DFT results

crystal & space group & method & result \\
\hline
Ba2AsCl & R-3m, #166 & r2SCAN+rVV10 & change of the mean refractive index with pressure 41.41 10⁻³ per GPa; largest stress-optic coefficient 35.1 per TPa; largest acousto-optic figure of merit for longitudinal sound 143.58 10⁻¹⁵ s³/kg; largest Brillouin figure n⁷p²/ρv 1503 10⁻⁹ m² s/kg \\
Cr³⁺-activated Cs2NaInF6 under 6 GPa & - & our DFT code and PySCF (periodic CASCI) & ²E level 1.937 eV; ⁴T2 absorption 1.880 eV; Stokes shift of ⁴T2 0.462 eV; emission energy 1.418 eV \\